Simulation summary

| Formula | Space group | System | Theory | Remark | Result |
|---|---|---|---|---|---|
| InCr₂Sc₆S₃ | C2/m | - | DFT-HSE06 | not the ground state | N(E) within ~0.4 eV of EF 0.479 states/eV per atom; spin polarisation in the vicinity of the Fermi level -2.67 %; highest spin magnetic moment among all atomic sites 4.301 μ_B |
| GaInCu₂S₄ | I4̄ | copper-site magnesium, Wyckoff 2c, x = 0, y = 0.5, z = 0.25, in the chemical potential limit that most favors the defect | r2SCAN with HSE06 band edges | - | E_f(q = +1, EF = E_VBM) -0.51 eV; E_f(q = 0, EF = E_VBM) 1.14 eV |
| CoIr₂W | I4/mmm | - | SCAN | - | magnetic moment per atom 0.46 μB per atom |
| tetragonal KSbF₆ | P4₂/mcm | - | DFT-r2SCAN | has imaginary modes | maximum polar LO phonon wavenumber 687 1/cm |
| Al₅Ag₅SrBa | Amm2 | - | DFT-r2SCAN | - | ε1 at 633 nm -2.4; ε″(633 nm) 24 |
| Fe₂CoSe₄ | Cm | - | r2SCAN + SOC | - | Co orbital moment for magnetization along the b axis 0.057 μ_B |
| CaLa2Zn2 | Cmcm | - | DFT-r2SCAN | - | La 5d electron count per atom (filled states) 2.8; La 5d-band center vs. EF (occupied states) -1.24 eV; La 4f electron count per atom (filled states) 0.1; La 4f-band center vs. EF (occupied states) -0.74 eV; Zn 3d electron count per atom (filled states) 10; Zn 3d-band center vs. EF (occupied states) -7.17 eV |
| Er2Si2O7 | C2/m | (111) surface, ending in O over ErO | DFT-r2SCAN | - | surface formation energy 1.40 J m-2 |
| YbNaAs₂O₇ | C2 | - | DFT-r2SCAN | - | m*_DOS (electrons) 17 m0; effective density of states in the conduction band at 300 K 1.8e+21 per cm³; energy offset of the next same-spin conduction band 2.78 eV; spin splitting between the conduction band edges 2.85 eV; hole effective mass 12 m0; valence-band density-of-states effective mass 7.9 m0 |
| HgCa₂Si | Fm3̄m | - | DFT-HSE06 | - | longitudinal acoustic velocity (polycrystalline average) 4.140 km s⁻¹; polycrystalline transverse sound velocity 2.540 km s⁻¹; elastic Debye temperature θD 284.2 K |
| non-crystalline aluminum-hafnium-oxygen (25 at.% Al, 12.5 at.% Hf and 62.5 at.% O) | - | hafnium-site copper, site-to-site average | DFT-HSE06 | this method missed its lab check; a learned potential made the glass; often inside a band | unrelaxed charge transition level from E_VBM, -2 → -3 in the -2 geometry 5.89 eV; E_CBM − ε_vert(-2→-3) -0.16 eV |
| AgGdSrSe₂S | Cmcm | - | r2SCAN+rVV10 | - | NN Ag–S separation 2.54 Å; NN Ag–Se separation 2.60 Å; NN Gd–S separation 2.84 Å; NN Sr–S separation 3.00 Å |